Simulation summary

Crystal, Space group, Functional, Result
YZr2Ti2 intermetallic, P4/mbm, r2SCAN, unit cell volume 228.6 Å³; number of formula units Z 2; volume per atom 22.86 Å³
tantalum molybdenum carbide Ta3Mo2C5, Immm, MACE-MPA-0 (machine-learned potential), unit cell volume (20 atoms) 219.4 Å³; volume per atom 10.97 Å³
CN3Nb2V2, P2/m, SevenNet-0 (machine-learned potential), unit cell volume 79.71 Å³; number of atoms in the cell 8
C8GeSi7, Cm, PBEsol, unit cell volume 337.1 Å³; number of formula units Z 2